{"formula": "triclinic C15H16N5O3", "sg": "No. 2", "xc": "r²SCAN+rVV10", "spacing between the uppermost valence band and the next one of like spin [eV]": 0.16}
{"formula": "monoclinic Tl2Co3Cl8", "sg": "No. 12", "xc": "r²SCAN+U+rVV10", "spacing between the uppermost valence band and the next one of like spin [eV]": 0.23}